AuRu2Y3 in P4/mmm was studied in PBEsol+DMFT, where its linear specific heat coefficient γ equals 8.844 mJ/(mol K²). Within r²SCAN, BeAg2SiS4 in I-4 is found to have a heat capacity at constant volume (50 K) of 51.2 J/(mol K), a heat capacity at constant volume (100 K) of 93.6 J/(mol K), a heat capacity at constant volume (200 K) of 145.6 J/(mol K), a heat capacity at constant volume (298 K) of 169.6 J/(mol K), a heat capacity at constant volume (600 K) of 191.2 J/(mol K) and a heat capacity at constant volume (1000 K) of 196.0 J/(mol K).